Simulation summary

r2SCAN+rVV10 gives BaPu2Cl8 (P-1, no. 2) a total spin moment per formula unit of 10.00 μB. r2SCAN+rVV10 gives Ba2BiInSe5 (Cmc21, no. 36) a total magnetic moment per formula unit of 0.00 μB. r2SCAN+rVV10 gives HfReO4(AsO4) (P21/m, no. 11) a total spin moment of 0.00 μB per formula unit. r²SCAN gives Gd3ZrSbAs3 (Pm-3m) a net moment of 0.00 μB/formula unit. optB86b-vdW predicts that Li9Cu4Cl7 (P4/mmm, no. 123) has a net magnetic moment of 0.00 μB per formula unit. r²SCAN gives V2FeGe (Ama2, no. 40) a magnetic moment of 0.00 μB per formula unit. r²SCAN predicts that BaAuGa (P63/mmc, no. 194) has a net magnetic moment of 0.00 μB/formula unit. r²SCAN gives KInI4 (I-4, no. 82) a total magnetic moment per formula unit of 0.00 μB. r2SCAN+U gives ZnSn2VO6 (R3, no. 146) (remark: the magnetic order is undecided) a magnetic moment per formula unit of 0.00 μB. r2SCAN+rVV10 gives BiGa2O5 (Pnnm, no. 58) a magnetic moment per formula unit of 0.00 μB. r²SCAN gives rutile NbO2 a magnetic moment of 0.00 μB per formula unit. r²SCAN predicts that Y4Mn3Co3Al2 (P-6m2) has a total spin moment of 0.5 μB per formula unit. r²SCAN predicts that YCo4B (P6/mmm, no. 191) (remark: the magnetic order is undecided) has a magnetic moment of 4.51 μB/formula unit. r²SCAN predicts that La2Tm6CP6 (Fm-3m, no. 225) (remark: 4f moments left out) has a net moment of 1.00 μB/formula unit. r2SCAN+U predicts that BaMgNiF7 (P21/c) has a total spin moment of 1.0 μB/formula unit. GGA-PBEsol predicts that Pu2Co (P-62m) (remark: another spin order may be lower) has a total magnetic moment of 10.38 μB/formula unit. r²SCAN gives ScTiSn (I4/mmm, no. 139) a net moment of 1.72 μB/formula unit. DFT-LDA predicts that Ta3AlC2 MAX phase has a magnetic moment per formula unit of 0.00 μB. r²SCAN predicts that TiV3O8 (P2/m, no. 10) (remark: another spin order may be lower) has a net moment of 3.0 μB/formula unit. rev-vdW-DF2 gives 1T-TiTe2 (P-3m1) a magnetic moment per formula unit of 0.00 μB. HISS predicts that Ca2CoPt3 (C2/m, no. 12) has a magnetic moment of 0.00 μB per formula unit. r2SCAN+U gives Ca2MnV2O8·2H2O (P-1) a net moment per formula unit of 5.00 μB. r²SCAN predicts that MoPd12Ga3 (P4/mmm, no. 123) has a total spin moment per formula unit of 0.53 μB. BEEF-vdW gives Mn2AlB2 MAB phase (Cmmm, no. 65) (remark: other calculations of this phase find no net moment) a total magnetic moment per formula unit of 0.72 μB. r²SCAN gives Sc6N2S (C2/m, no. 12) a total magnetic moment of 0.00 μB per formula unit. SOGGA predicts that Li3Ru (P63/mmc) (remark: another spin order may be lower) has a net magnetic moment per formula unit of 0.64 μB. r²SCAN predicts that Tl-1212 TlSr2CaCu2O7 has a total spin moment of 0.00 μB per formula unit. r²SCAN gives HfIr2 (I41/amd, no. 141) a magnetic moment of 0.00 μB per formula unit. HSE gives Fe7CoN2 (I4/mmm) (remark: another spin order may be lower) a net moment per formula unit of 21.62 μB. HSE predicts that BaGa2GeSe6 (P1, no. 1) has a magnetic moment of 0.00 μB/formula unit. r²SCAN gives Co3Ga (Fm-3m) a total magnetic moment of 5.01 μB per formula unit. r²SCAN predicts that Fe5Be2P (Ima2) has a total spin moment of 11.54 μB/formula unit.